Computed values

Ge8SiC in Imm2, No. 44 was studied in PBE, where its volume of the unit cell (20 atoms) equals 417.8 Å³ and its volume per atom equals 20.89 Å³.

Within r2SCAN+U, CuNiAuO4 in Imma, No. 74 is found to have a conventional cell volume of 311.9 Å³ and a number of formula units Z of 4.

La3Si in P42/n, No. 86 was studied in PBEsol, where its unit cell volume equals 932.2 Å³ and its number of atoms in the cell equals 32.

Within HSE06+D3, C5H6N2O4 in P-1 is found to have a unit cell volume (34 atoms) of 322.7 Å³ and a volume per atom of 9.490 Å³.

Sr2N2H in C2/c, No. 15 was studied in r2SCAN, where its volume of the conventional unit cell equals 360.0 Å³ and its number of formula units Z equals 4.

Within PBEsol, rubidium niobate in R3m, No. 160 is found to have a unit cell volume (hexagonal axes, Z = 3) of 201.4 Å³.

Within r2SCAN, YAlSe in P4/nmm, No. 129 is found to have a unit cell volume of 142.3 Å³, a number of formula units Z of 2 and a volume per atom of 23.72 Å³.

FeIrO4 in I41md was studied in r2SCAN+rVV10, where its cell volume (24 atoms) equals 245.3 Å³.

ε-niobium nitride in P63/mmc, No. 194 was studied in r2SCAN, where its unit-cell volume (Z = 4) equals 86.08 Å³.

Fe5Si in Cmmm, No. 65 was studied in PBEsol (remark: doubtful: it relaxed to a cell whose proportions differ from the given one's by over 8%), where its unit cell volume (Z = 2) equals 127.0 Å³.

rutile HfO2 in P42/mnm was studied in PBE, where its cell volume equals 76.14 Å³ and its number of formula units Z equals 2.

Ti3WGe3Si5 in P2, No. 3 was studied in PBE, where its volume of the unit cell equals 176.4 Å³, its number of atoms in the cell equals 12 and its volume per atom equals 14.70 Å³.